Simulation summary

Compound, Space group, Case, Theory, Remark, Substitution energy [eV]
ScZrSnC, P-6m2, "P substituting for C, 1 in 8", WC, doubtful: it includes the strain energy of another functional's geometry, -0.49
intermetallic MgRuIn2, Cmcm, "Fe replacing Ru (Fe_Ru), 1-in-6 replacement", r²SCAN+rVV10, -, 0.82
intermetallic LaPtSn, P31m, "Al replacing Sn (Al_Sn), 1-in-9 replacement", r2SCAN meta-GGA, -, -0.13
Sr2CuO3 (distrontium copper trioxide), Immm, "Cl replacing O (Cl_O) (next to 2 Cu), 1-in-15 replacement", HSE06 hybrid DFT, "doubtful: the cells may be in different spin or electronic states, so their differences needn't come from the stated change", 1.87
intermetallic Pt2Al3, P-3m1, "Sc replacing Pt (Sc_Pt), 1-in-18 replacement", r²SCAN+SOC, doubtful: it includes the strain energy of another functional's geometry, 3.86
intermetallic La2AuGa7, P-4m2, "Cu replacing Au (Cu_Au), 1-in-4 replacement", HSE06 hybrid DFT, -, 0.51
chalcopyrite CdSnAs2, I-42d, "In substituting for Sn, 1 in 8", DFT-LDA, doubtful, 0.26
intermetallic MgPt2In, P4/mmm, "Hg replacing In (Hg_In), 1-in-8 replacement", r²SCAN+SOC, -, 0.62
manganese iron arsenide (MnFeAs), F-43m, "Mg replacing Mn (Mg_Mn), 1-in-8 replacement", optB86b-vdW, doubtful: it includes the strain energy of another functional's geometry, 0.63
WC-type niobium(III) nitride, P-6m2, "Co replacing Nb (Co_Nb), 1-in-18 replacement", r2SCAN meta-GGA, -, 3.89
Fe3Sn2Ge, P6/mmm, "In substituting for Ge, 1 in 6", revTPSS, not the ground state; doubtful: it includes the strain energy of another functional's geometry, 0.25
A15 SbTi3, -, "P replacing Sb (P_Sb), 1-in-8 replacement", PET-MAD-S 1.6 (machine-learned potential), -, -0.79
Sr2N2I, C2/c, "P substituting for N, 1 in 12", HSE06 hybrid DFT, "doubtful: the cells may differ in a second way, such as a distortion that only some of them made, so their differences needn't come from the stated change", -0.31
PdSe2, Pa-3, "Cd substituting for Pd, 1 in 8", HSE06 hybrid DFT, doubtful: it includes the strain energy of another functional's geometry, -0.16
Na2ScSbTe4, P2/m, "Pb substituting for Sb, 1 in 4", r²SCAN+rVV10, -, -0.19
Sr3ScRhO6, R-3c, "Na substituting for Sr, 1 in 12", r²SCAN+D3(BJ)-ATM, doubtful: it includes the strain energy of another functional's geometry, 3.71
CsNa2Bi, P-3m1, "Te substituting for Bi, 1 in 8", r2SCAN meta-GGA, -, -1.21
ordered Cd0.75Zn0.25S0.25Se0.75, Pm, "In replacing Cd (In_Cd) (site 1 of 3), 1-in-12 replacement", r²SCAN+D4, -, 1.05
CdIn2O4, I41/amd, "Nb substituting for Cd, 1 in 4", SG4, -, -0.67
anatase titanium(IV) oxide, I41/amd, "Pt replacing Ti (Pt_Ti), 1-in-10 replacement", r2SCAN meta-GGA, -, 9.23
intermetallic Ba4Pd3, I-43d, "Au replacing Pd (Au_Pd), 1-in-12 replacement", HSE06 hybrid DFT, doubtful: it includes the strain energy of another functional's geometry, 0.03
GeBi2Te4, R-3m, "Ag substituting for Bi, 1 in 8", DFT-LDA, doubtful: it includes the strain energy of another functional's geometry, 1.15
Pt7Cu5, C2, "Au substituting for Pt (site 3 of 5), 1 in 21", GGA-PBEsol, -, 0.26
intermetallic Ta5Ru3, P4/mmm, "Hf replacing Ta (Hf_Ta) (site 3 of 3), 1-in-20 replacement", r2SCAN meta-GGA, -, -0.59